## tetragonal KLi2AsSe4 [I-42m, No. 121], Mg dopant on a Li site, in the growth environment that most promotes this defect
r²SCAN+rVV10 with HSE06 band edges results
remark: further charges may be stable
formation energy with Fermi level at valence band top (charge +1): -0.44 eV

## Y2CoPt3Si4 [P-4m2]
r²SCAN results
shear modulus: 63.5 GPa
Young's modulus: 168 GPa
Poisson ratio: 0.32
density: 9.32 g/cm³
hydrostatic bulk modulus: 159 GPa
universal anisotropy index: 0.24

## YScO2Te [P21/m]
r²SCAN results
mean electron mass: 0.76 m_e

## hexagonal SmCuSn [P63mc, No. 186], (10-12) surface, Cu-terminated, with Sn and 2 Sm beneath
r²SCAN results
work function: 3.50 eV

## tetragonal K2Ca2AsP [P4mm, No. 99]
r²SCAN results
r2SCAN gap without the coupling: 2.11 eV

## monoclinic NaFeHfTe4 [Cm, No. 8]
PBEsol results
volume: 26.6 Å³/atom

## KCu4AsS4 [P21], Cu on K's site
r²SCAN with HSE06 band edges results
remark: further charges may be stable
transition level above valence band (0/-2): 1.71 eV
transition level below conduction band (0/-2): 0.54 eV

## cubic ordered BaTe0.75S0.25 [Pm-3m, No. 221]
PBEsol results
theoretical smallest direct gap: 1.549 eV

## hexagonal Rh2Al5 [P63/mmc, No. 194]
r²SCAN results
electrons per atom (filled shells, Rh 4d): 8.5
band centre from the Fermi level (filled shells, Rh 4d): -3.56 eV
electrons per atom (filled shells, Al 3p): 2.1
band centre from the Fermi level (filled shells, Al 3p): -4.28 eV

## tetragonal Mn2HfS4 [P4122, No. 91]
r²SCAN results
Curie temperature: 186 K
mean field temperature: 304 K
Curie Weiss temperature: -439 K
magnon bandwidth: 35 meV

## BiCu3Se4 [Pmn21], at 300 K
r²SCAN results
cubic forces at classical thermal displacements percent of harmonic: 27
four phonon percent of heat carrying phonons scattering: 14
tunnelling percent of conductivity: 10

## cubic Rb3Bi [Fm-3m]
MS-PBEl results
remark: doubtful: it includes the strain energy of another functional's geometry
energy of formation: -0.28 eV/atom